Calculations on Lu3SbF12 (Pm) with r2SCAN yield a unit-cell volume of 196.8 Å³ and a number of formula units Z of 1.

With r2SCAN+SOC, we obtain for AgCu5 (R32) a unit cell volume (hexagonal axes) of 224.6 Å³ and a number of formula units Z of 3.

Calculations on beta-cristobalite silicon(IV) oxide (I-42d) with BKS (force field) (remark: doubtful) yield a unit-cell volume (12 atoms) of 203.1 Å³.

Calculations on Ba3HfO5 (P4/mmm) with r2SCAN yield a unit-cell volume (18 atoms) of 323.6 Å³ and a volume per atom of 17.98 Å³.